Computed values

the learned potential PET-MAD, at its own relaxed structure and not DFT's predicts that trigonal Cu₇Si₂ (copper silicide) in #164 has an equilibrium volume predicted by a machine-learned interatomic potential of 11.62 Å3/atom, a formation energy ΔEf with structures relaxed and evaluated by a machine-learned interatomic potential of -0.025 eV atom⁻¹ and a MLIP energy above competing phases (MLIP-relaxed structures) of 56 meV atom⁻¹.
the learned potential PET-MAD, at its own relaxed structure and not DFT's predicts that YMgTiN3 in Pna21 has an equilibrium volume predicted by a machine-learned interatomic potential of 13.79 Å3/atom, a formation energy ΔEf with structures relaxed and evaluated by a machine-learned interatomic potential of -1.603 eV atom⁻¹ and a MLIP energy above competing phases (MLIP-relaxed structures) of 109 meV atom⁻¹.